Calculated properties

Task: estimate the r2SCAN+D3(BJ) result for LaHBr2 (P63/mmc).
Answer: lowest optical phonon at the zone centre (negative if imaginary) 18.08 cm⁻¹

Task: estimate the PBEsol+D3(BJ) result for NaSr2O6I (R-3).
Answer: lowest optical phonon at the zone centre (negative if imaginary) 41.83 cm⁻¹, mean electronic relative permittivity 3.489, long-wavelength refractive index (mean over directions) 1.868 and birefringence (extraordinary less ordinary index) -0.003

Task: estimate the SevenNet-0 (machine-learned potential) result for CuCd2InSe4 (Cm).
Answer: lowest optical phonon at the zone centre (negative if imaginary) 32.49 cm⁻¹

Task: estimate the optB88-vdW result for SnPt2SSe5 (P3m1).
Answer: lowest optical phonon at the zone centre (negative if imaginary) 22.32 cm⁻¹

Task: estimate the PET-OMAD-S (machine-learned potential) result for CuAl2AsS2 (I-4m2) (on the lattice of CuGa2AsS2).
Answer: lowest optical phonon at the zone centre (negative if imaginary) 75.11 cm⁻¹

Task: estimate the r2SCAN+D3(BJ) result for SrMg2Se3 (Immm).
Answer: lowest optical phonon at the zone centre (negative if imaginary) -40.61 cm⁻¹, mean electronic relative permittivity 5.550 and long-wavelength refractive index (mean over directions) 2.356

Task: estimate the PET-OMat-S (machine-learned potential) result for IrGe2 (P6/mmm).
Answer: lowest optical phonon at the zone centre (negative if imaginary) -102.3 cm⁻¹

Task: estimate the r2SCAN meta-GGA result for LaPdGe2Si (I4mm) (+2% biaxial strain in (100), no Poisson relaxation).
Answer: lowest optical phonon at the zone centre (negative if imaginary) 81.39 cm⁻¹